r2SCAN run on Cu4AuAl (space group No. 12) finished: interband ε2 (0.5 eV) = 55, interband ε2 (0.75 eV) = 33, interband ε2 (1 eV) = 19, interband ε2 (1.25 eV) = 11, interband ε2 (1.5 eV) = 7.1, interband ε2 (2 eV) = 5.3
r²SCAN+U run on InGa2MoO6 (space group No. 15), T = 600 K finished: frequency below which heat is carried (50%) = 62 cm-1, frequency below which heat is carried (90%) = 161 cm-1
r2SCAN run on hexagonal LiZnSb finished: hole mass (in the ab plane) = 0.73 m_e, hole mass (along c) = 0.10 m_e
ωB97X run on SrVZnF6 (space group No. 149) finished: largest spin moment on one atom = 2.696 μB
PBEsol run on Ru2IrCo4 (space group No. 160), (11-20) slab, 3.9 Å thick finished: density of states within about 0.2 eV of the Fermi level = 1.682 states/eV per atom, spin polarisation near the Fermi level = -30.84 %, largest spin moment on one atom = 1.811 μB
r2SCAN run on BaNiAuP (space group No. 129) finished: mean Bader basin volume (Ba) = 26.2 Å³, mean Bader basin volume (Ni) = 12.1 Å³, mean Bader basin volume (Au) = 26.5 Å³, mean Bader basin volume (P) = 22.0 Å³
r2SCAN run on La6MgGa (space group I4/mmm) finished: electrons per atom (filled shells, La 5d) = 2.3, band centre from the Fermi level (filled shells, La 5d) = -1.05 eV, electrons per atom (filled shells, La 4f) = 0.1, band centre from the Fermi level (filled shells, La 4f) = -0.70 eV, electrons per atom (filled shells, Ga 4s) = 1.3, band centre from the Fermi level (filled shells, Ga 4s) = -5.87 eV
r²SCAN+rVV10 run on Eu2TeBr2 (space group No. 166) finished: magnetisation = 0.93 T
r2SCAN run on CaYCu4 (space group No. 71) finished: resistivity times mean free path along worst axis = 15.2 ×10⁻¹⁶ Ω m²
PET-OMat-S (machine-learned potential) run on YAgSe2 (space group P2/m) finished: formation energy = -1.23 eV per atom
r2SCAN run on Zr6BBi2 (space group No. 189) finished: reflectance (450 nm) = 42 %, reflectance (550 nm) = 49 %, reflectance (633 nm) = 52 %, reflectance (650 nm) = 52 %
r2SCAN run on Ba2Zn4InSn3 (space group No. 115) finished: nearest neighbours (Zn–Sn) = 2.69 Å, nearest neighbours (Zn–In) = 2.83 Å, nearest neighbours (Ba–Sn) = 3.57 Å
r²SCAN+rVV10 run on ordered Mg0.5Zn0.5Se (space group No. 115), neutral missing Mg atom (v_Mg), Mg-rich limit finished: unrelaxed formation energy = 5.53 eV, change of net moment = 2 μB
r2SCAN run on HgUO4 (space group No. 65), (010) slab finished: surface ionization energy = 7.49 eV
r2SCAN run on SrY4Si3O13 (space group P63) finished: largest electrons' part of the Pockels coefficient = 0.04 pm/V
HSE06 run on Dion–Jacobson layered perovskite RbCa2Ta3O10 finished: electronic permittivity = 3.63, refractive index = 1.91, birefringence = 0.071, reflectance below the gap = 0.097, electronic polarisability = 25.7 Å³ per formula unit